Calculated properties

At the PBE level, MgHf2Al3 [P63/mmc] shows a magnetic moment of 0.00 μB per formula unit. At the r2SCAN+U level, V4O9F2 [I4mm] shows a magnetic moment of 0.00 μB per formula unit.